* AuZn5 in #11, -2.25% biaxial strain parallel to (010): PBEsol average volume per atom 14.4 Å³/atom
* Sr2GeSe2S2 in #11: HSE06 high-frequency dielectric constant ε∞ 5.01, optical refractive index 2.24, refractive index anisotropy (Δn) 0.048, reflectivity below the band gap 0.146, electronic contribution to the polarizability 25.0 Å³ per formula unit
* Ti3O3N2 in #63, N vacancy (VN), in equilibrium with the host's decomposition products: r²SCAN with HSE06 band edges (remark: further charges may be stable) defect formation energy ΔHD,q (q = +3, EF = EV) -3.62 eV, defect formation energy ΔHD,q (q = +2, EF = EV) -1.69 eV, defect formation energy ΔHD,q (q = +1, EF = EV) 0.23 eV
* ordered CdTe0.8Se0.2 in #156: r²SCAN+rVV10 energy separation ΔE to the next valence band 0.00 eV